| formula | space group | functional | result |
|---|---|---|---|
| zinc-blende BeTe | - | r2SCAN meta-GGA | √⟨u²⟩ per Cartesian component for Be at 298 K 0.099 angstrom; √⟨u²⟩ per Cartesian component for Te at 298 K 0.082 angstrom |
| Ba₂Cd(BO₃)₂ | C2/m, No. 12 | r2SCAN meta-GGA | √⟨u²⟩ per Cartesian component for Ba at 298 K 0.090 angstrom; √⟨u²⟩ per Cartesian component for Cd at 298 K 0.087 angstrom; √⟨u²⟩ per Cartesian component for B at 298 K 0.083 angstrom; √⟨u²⟩ per Cartesian component for O at 298 K 0.103 angstrom |
| Pt₂SnSe₆ | C2/m, No. 12 | r2SCAN+rVV10 | √⟨u²⟩ per Cartesian component for Pt at 298 K 0.076 angstrom; √⟨u²⟩ per Cartesian component for Sn at 298 K 0.096 angstrom; √⟨u²⟩ per Cartesian component for Se at 298 K 0.089 angstrom |
| InAsS₃ | Pnma, No. 62 | r2SCAN+rVV10 | √⟨u²⟩ per Cartesian component for In at 298 K 0.122 angstrom; √⟨u²⟩ per Cartesian component for As at 298 K 0.134 angstrom; √⟨u²⟩ per Cartesian component for S at 298 K 0.123 angstrom |
| FeCrIrO₆ | P3̄1c, No. 163 | r2SCAN+U | √⟨u²⟩ per Cartesian component for Fe at 298 K 0.071 angstrom; √⟨u²⟩ per Cartesian component for Cr at 298 K 0.064 angstrom; √⟨u²⟩ per Cartesian component for Ir at 298 K 0.053 angstrom; √⟨u²⟩ per Cartesian component for O at 298 K 0.071 angstrom |
| K3Ba2US6 | C2/m | r2SCAN+rVV10 | √⟨u²⟩ per Cartesian component for K at 298 K 0.151 angstrom; √⟨u²⟩ per Cartesian component for Ba at 298 K 0.108 angstrom; √⟨u²⟩ per Cartesian component for U at 298 K 0.087 angstrom; √⟨u²⟩ per Cartesian component for S at 298 K 0.110 angstrom |
| AgZn₂AlS₄ | I4̄2m, No. 121 | r2SCAN meta-GGA | √⟨u²⟩ per Cartesian component for Ag at 298 K 0.143 angstrom; √⟨u²⟩ per Cartesian component for Zn at 298 K 0.110 angstrom; √⟨u²⟩ per Cartesian component for Al at 298 K 0.092 angstrom; √⟨u²⟩ per Cartesian component for S at 298 K 0.097 angstrom |
| Ca2PbO4 | Pbam | r2SCAN meta-GGA | √⟨u²⟩ per Cartesian component for Ca at 298 K 0.079 angstrom; √⟨u²⟩ per Cartesian component for Pb at 298 K 0.065 angstrom; √⟨u²⟩ per Cartesian component for O at 298 K 0.083 angstrom |
| TaMnIrAl | F4̄3m, No. 216 | r2SCAN meta-GGA | √⟨u²⟩ per Cartesian component for Ta at 298 K 0.049 angstrom; √⟨u²⟩ per Cartesian component for Mn at 298 K 0.055 angstrom; √⟨u²⟩ per Cartesian component for Ir at 298 K 0.049 angstrom; √⟨u²⟩ per Cartesian component for Al at 298 K 0.063 angstrom |